{"compound": "Ba2SrCaTe4", "space_group": "P2/m, No. 10", "method": "r²SCAN+rVV10", "molar heat capacity at constant volume at 50 K [J/(mol K)]": 112.0, "molar heat capacity at constant volume at 100 K [J/(mol K)]": 168.8, "molar heat capacity at constant volume at 200 K [J/(mol K)]": 191.2, "molar heat capacity at constant volume at 298 K [J/(mol K)]": 196.0, "molar heat capacity at constant volume at 600 K [J/(mol K)]": 198.4, "molar heat capacity at constant volume at 1000 K [J/(mol K)]": 199.2}
{"compound": "NaGaCl4", "space_group": "P212121", "method": "r²SCAN+rVV10", "molar heat capacity at constant volume at 50 K [J/(mol K)]": 57.6, "molar heat capacity at constant volume at 100 K [J/(mol K)]": 97.8, "molar heat capacity at constant volume at 200 K [J/(mol K)]": 129.0, "molar heat capacity at constant volume at 298 K [J/(mol K)]": 139.2, "molar heat capacity at constant volume at 600 K [J/(mol K)]": 147.0, "molar heat capacity at constant volume at 1000 K [J/(mol K)]": 148.8}
{"compound": "rhombohedral CoZrF6", "space_group": "R-3", "method": "r²SCAN+U", "molar heat capacity at constant volume at 50 K [J/(mol K)]": 39.2, "molar heat capacity at constant volume at 100 K [J/(mol K)]": 91.2, "molar heat capacity at constant volume at 200 K [J/(mol K)]": 145.6, "molar heat capacity at constant volume at 298 K [J/(mol K)]": 168.8, "molar heat capacity at constant volume at 600 K [J/(mol K)]": 190.4, "molar heat capacity at constant volume at 1000 K [J/(mol K)]": 196.0}
{"compound": "In3TeSe3", "space_group": "R-3, No. 148", "method": "r²SCAN+rVV10", "molar heat capacity at constant volume at 50 K [J/(mol K)]": 84.0, "molar heat capacity at constant volume at 100 K [J/(mol K)]": 135.8, "molar heat capacity at constant volume at 200 K [J/(mol K)]": 163.1, "molar heat capacity at constant volume at 298 K [J/(mol K)]": 169.4, "molar heat capacity at constant volume at 600 K [J/(mol K)]": 172.9, "molar heat capacity at constant volume at 1000 K [J/(mol K)]": 174.3}
{"compound": "Sr2BiGaS5", "space_group": "Cmc2_1, No. 36", "method": "r²SCAN+rVV10", "molar heat capacity at constant volume at 50 K [J/(mol K)]": 67.5, "molar heat capacity at constant volume at 100 K [J/(mol K)]": 137.7, "molar heat capacity at constant volume at 200 K [J/(mol K)]": 192.6, "molar heat capacity at constant volume at 298 K [J/(mol K)]": 208.8, "molar heat capacity at constant volume at 600 K [J/(mol K)]": 220.5, "molar heat capacity at constant volume at 1000 K [J/(mol K)]": 223.2}
{"compound": "CsNiCl3-type CsCdBr3", "method": "r²SCAN+rVV10", "molar heat capacity at constant volume at 50 K [J/(mol K)]": 79.0, "molar heat capacity at constant volume at 100 K [J/(mol K)]": 108.0, "molar heat capacity at constant volume at 200 K [J/(mol K)]": 120.0, "molar heat capacity at constant volume at 298 K [J/(mol K)]": 122.5, "molar heat capacity at constant volume at 600 K [J/(mol K)]": 124.0, "molar heat capacity at constant volume at 1000 K [J/(mol K)]": 124.5}
{"compound": "ZnMoN2", "space_group": "P6_3mc, No. 186", "method": "r2SCAN meta-GGA", "molar heat capacity at constant volume at 50 K [J/(mol K)]": 8.8, "molar heat capacity at constant volume at 100 K [J/(mol K)]": 26.4, "molar heat capacity at constant volume at 200 K [J/(mol K)]": 54.4, "molar heat capacity at constant volume at 298 K [J/(mol K)]": 71.6, "molar heat capacity at constant volume at 600 K [J/(mol K)]": 90.8, "molar heat capacity at constant volume at 1000 K [J/(mol K)]": 96.4}
{"compound": "NiSbSe", "space_group": "P213", "method": "r2SCAN meta-GGA", "molar heat capacity at constant volume at 50 K [J/(mol K)]": 21.9, "molar heat capacity at constant volume at 100 K [J/(mol K)]": 50.1, "molar heat capacity at constant volume at 200 K [J/(mol K)]": 67.2, "molar heat capacity at constant volume at 298 K [J/(mol K)]": 71.1, "molar heat capacity at constant volume at 600 K [J/(mol K)]": 73.8, "molar heat capacity at constant volume at 1000 K [J/(mol K)]": 74.4}